{"compound": "NaMgZnBO3Br2", "space_group": "#146", "method": "DFT-PBEsol", "volume of the conventional unit cell (hexagonal axes, Z = 3) [Å³]": 567.7}
{"compound": "CdGa2SiO6", "space_group": "#164", "method": "PBE+D3(BJ)", "volume of the conventional unit cell (Z = 1) [Å³]": 115.2}
{"compound": "gold (Au)", "method": "DFT-PBEsol", "volume of the conventional unit cell (4 atoms) [Å³]": 67.81}
{"compound": "BaPtSn3", "space_group": "Pm-3m", "method": "DFT-r2SCAN", "volume of the conventional unit cell [Å³]": 154.0, "number of atoms in the cell": 5, "volume per atom [Å³]": 30.80}
{"compound": "Sc2InCl5F2", "space_group": "C2/m", "method": "r²SCAN+rVV10", "volume of the conventional unit cell [Å³]": 974.4, "number of formula units Z": 4}
{"compound": "Ti4Si3C", "space_group": "Fmmm", "method": "DFT-r2SCAN", "volume of the conventional unit cell (32 atoms) [Å³]": 446.5}
{"compound": "Sr3TiGeO7", "space_group": "#107", "method": "DFT-r2SCAN", "volume of the conventional unit cell (24 atoms) [Å³]": 301.2, "volume per atom [Å³]": 12.55}
{"compound": "Sc2CuGa8", "space_group": "#123", "method": "DFT-r2SCAN", "volume of the conventional unit cell [Å³]": 184.0, "number of formula units Z": 1}
{"compound": "CaHfNi2Al4", "space_group": "#38", "method": "DFT-r2SCAN", "volume of the conventional unit cell (Z = 2) [Å³]": 264.0}
{"compound": "TaPd7", "space_group": "#225", "method": "MS-B86bl", "volume of the conventional unit cell (32 atoms) [Å³]": 477.2}
{"compound": "ordered K1.5Na1.5Bi", "space_group": "#187", "method": "PET-OMat-S (machine-learned potential)", "volume of the conventional unit cell (8 atoms) [Å³]": 316.9}
{"compound": "Ba3PtAu2Sb3", "space_group": "R32", "method": "SCAN+rVV10", "volume of the conventional unit cell (hexagonal axes, 27 atoms) [Å³]": 809.0}
{"compound": "ZnO", "space_group": "F-43m", "method": "rigid-ion Morse (force field)", "volume of the conventional unit cell [Å³]": 93.24, "number of formula units Z": 4, "volume per atom [Å³]": 11.66}
{"compound": "TiMoTaSe6", "space_group": "#156", "method": "r²SCAN+rVV10", "volume of the conventional unit cell (9 atoms) [Å³]": 193.1}
{"compound": "beryllium monosulfide (BeS)", "space_group": "#36", "method": "DFT-HSE06", "volume of the conventional unit cell [Å³]": 363.4, "number of atoms in the cell": 24}
{"compound": "Al3BP4", "space_group": "#160", "method": "PET-MAD-S 1.6 (machine-learned potential)", "volume of the conventional unit cell (hexagonal axes) [Å³]": 440.4, "number of formula units Z": 3}
{"compound": "AlBAs2", "space_group": "#187", "method": "DFT (LDA)", "volume of the conventional unit cell (Z = 1) [Å³]": 89.12, "volume per atom [Å³]": 22.28}
{"compound": "AgZn2InTe4", "space_group": "I-42m", "method": "r²SCAN+rVV10", "volume of the conventional unit cell (16 atoms) [Å³]": 490.7}
{"compound": "MgPbF6", "space_group": "#148", "method": "PET-OMat-S (machine-learned potential)", "volume of the conventional unit cell (hexagonal axes) [Å³]": 365.7, "number of formula units Z": 3, "volume per atom [Å³]": 15.24}
{"compound": "TiTa2Nb2", "space_group": "#12", "method": "DFT-PBEsol", "volume of the conventional unit cell (Z = 2) [Å³]": 173.6}
{"compound": "ordered Zr1.5Ti0.5Ta3Si4", "space_group": "#1", "method": "DFT-r2SCAN", "volume of the conventional unit cell (18 atoms) [Å³]": 293.1}
{"compound": "strontium zincate (SrZnO2)", "space_group": "#63", "method": "MS1", "volume of the conventional unit cell [Å³]": 225.6, "number of atoms in the cell": 16}
{"compound": "ordered In0.2Ga0.4Al0.4P", "space_group": "#160", "method": "DFT-PBE", "volume of the conventional unit cell (hexagonal axes) [Å³]": 660.5, "number of atoms in the cell": 30}
{"compound": "Ti2Ni8IrPtAl4", "space_group": "#123", "method": "DFT-r2SCAN", "volume of the conventional unit cell (16 atoms) [Å³]": 193.9, "volume per atom [Å³]": 12.12}